AlRhZn2 [I-4m2, No. 119] by DFT-PBEsol → ⟨ρλ⟩ (orientational average) 12.77 10⁻¹⁶ Ω m², basal-plane ρλ 11.22 10⁻¹⁶ Ω m², ρ0λ along c 17.66 10⁻¹⁶ Ω m², Poisson's ratio from the Hill-averaged bulk and shear moduli 0.310
GeSe2Ta [P-6m2, No. 187] by DFT-PBEsol → ⟨ρλ⟩ (orientational average) 17.25 10⁻¹⁶ Ω m², basal-plane ρλ 13.33 10⁻¹⁶ Ω m², ρ0λ along c 41.94 10⁻¹⁶ Ω m², Poisson's ratio from the Hill-averaged bulk and shear moduli 0.323
SrLa2Cu [P4mm] by DFT-PBEsol → ⟨ρλ⟩ (orientational average) 17.09 10⁻¹⁶ Ω m², basal-plane ρλ 15.78 10⁻¹⁶ Ω m², ρ0λ along c 20.51 10⁻¹⁶ Ω m², Poisson's ratio from the Hill-averaged bulk and shear moduli 0.241, polycrystalline P-wave velocity 2.973 km/s, polycrystalline transverse sound velocity 1.736 km/s